DFT results

Task: estimate the r²SCAN result for Ga₂Rh₂La (I4/mmm, tetragonal).
Answer: unscreened plasma energy of free electrons 4.52 eV, least unscreened plasma energy over polarisations 3.49 eV, lowest plasmon 13.78 eV, plasmonic quality −ε1/ε2 at 633 nm 0.05, sunlight absorbed by an opaque piece 41 % and daylight through a 10 nm film 26 %

Task: estimate the r²SCAN result for Au₆Sr₅Ba (Cmmm, orthorhombic).
Answer: unscreened plasma energy of free electrons 4.96 eV, least unscreened plasma energy over polarisations 4.88 eV, lowest plasmon 2.53 eV, width of clear window above plasmon 0.00 eV, plasmonic quality −ε1/ε2 at 633 nm 0.72 and sunlight absorbed by an opaque piece 39 %

Task: estimate the r²SCAN result for AlV₂Ta (P4/mmm, tetragonal).
Answer: unscreened plasma energy of free electrons 2.53 eV, least unscreened plasma energy over polarisations 2.30 eV, lowest plasmon 19.08 eV, sunlight absorbed by an opaque piece 46 %, daylight through a 10 nm film 18 % and width of hyperbolic range 0.00 eV

Task: estimate the r²SCAN result for Cu₂Ni₅Hf₂ (C2/m, monoclinic).
Answer: unscreened plasma energy of free electrons 3.60 eV, least unscreened plasma energy over polarisations 2.53 eV, lowest plasmon 15.30 eV, plasmonic quality −ε1/ε2 at 633 nm 0.31, sunlight absorbed by an opaque piece 37 % and daylight through a 10 nm film 22 %